DFT results

| Compound | Symmetry | System | Functional | Remark | Result |
|---|---|---|---|---|---|
| ScZr$_{2}$Rh$_{3}$ | P4/mmm, No. 123 | - | r2SCAN | - | interband part of Im ε(ω) at a photon energy of 3 eV 9.7; interband part of Im ε(ω) at a photon energy of 5 eV 13 |
| CrVP2O8F2 | P-1 | - | PBEsol+DMFT | - | max. long-lived d moment (PM state) 2.935 μ_B; maximum equal-time d-shell moment 3.075 μ_B |
| Nb$_{3}$C | P6$_{3}$22, No. 182 | - | r2SCAN, from the Fermi surface | - | mean plasma frequency 3.47 eV |
| MnBPO$_{4}$(OH)$_{2}$ | P3$_{1}$21, No. 152 | - | HSE06 | - | size of the largest magnetic moment inside any manganese atomic sphere 4.33 μ_B |
| Ba$_{2}$CuMoO$_{6}$ | C2, No. 5 | - | r2SCAN+U | - | 2p-projected electron count per O site in the occupied bands 5.1; VBM-referenced center of mass of the occupied O 2p partial DOS -2.40 eV |
| PdPt$_{4}$ | Immm, No. 71 | - | r2SCAN | - | V$_{zz}$ at the Pd nucleus -1.10 ×10²¹ V/m²; Pd quadrupolar coupling constant C$_{Q}$ (absolute value) 17.5 MHz; Pd NQR frequency ν$_{NQR}$ (highest line) 5.24 MHz |
| Ca3InO | Pm-3m | - | r2SCAN | - | calculated density 3.624 g/cc; mean nearest-neighbor separation 2.633 Å; cell length a 4.864 Å; mean distance between the calcium site and the 2 closest atoms 2.432 Å |
| MgPt2In | Pmm2 | - | r2SCAN | - | average Mg Bader charge 1.63 e; average Pt Bader charge -1.25 e; average In Bader charge 0.86 e |
| BaErMn2O5 | P4/nmm | - | r2SCAN+U | - | bulk/shear modulus ratio 1.80; compressional wave velocity 5.73 km s⁻¹; S-wave velocity V$_{S}$ 3.24 km s⁻¹; mean sound velocity v$_{m}$ 3.60 km s⁻¹; T$_{D}$ 457 K; minimum lattice thermal conductivity κ$_{min}$ 1.2 W m⁻¹ K⁻¹ |
| ScY2Ga2N5 | R3m | on the lattice of ScIn2Ga2N5 | HSE06 | without LO-TO splitting | highest-frequency Γ mode without LO–TO splitting 768 1/cm |
| trigonal BaMg$_{2}$As$_{2}$(0001) with a hexagonal La(0001) overlayer, coincidence cell 2 | - | - | r2SCAN+rVV10 | this method failed a lab check: work of separation | interface separation energy 1.37 J/m^2 |
| K2Hg3Ge2Se8 | Aea2 | - | HSE06 | - | calculated band-gap energy 1.64 eV |
| ThCoAlH2 | P63/mmc | (0001) surface | r2SCAN | - | γ$_{surf}$ 1.38 J/m^2 |
| CdCr2SeS3 | Imm2 | - | r2SCAN | - | average Cd Bader charge 0.91 e; average Cr Bader charge 1.39 e; average Se Bader charge -0.82 e; average S Bader charge -0.96 e |
| La3CuZn2 | Cmmm | - | r2SCAN | - | real part ε$_{1}$ of the complex permittivity for 633 nm light -3.3; imaginary relative permittivity (2nk) at 633 nm 20 |
| C10H13N3O6 | P1 | - | r2SCAN+rVV10 | - | 2p-projected electron count per C site in the occupied bands 2.5; VBM-referenced center of mass of the occupied C 2p partial DOS -5.35 eV; 1s-projected electron count per H site in the occupied bands 0.6; VBM-referenced center of mass of the occupied H 1s partial DOS -6.62 eV; 2p-projected electron count per O site in the occupied bands 4.7; VBM-referenced center of mass of the occupied O 2p partial DOS -3.12 eV |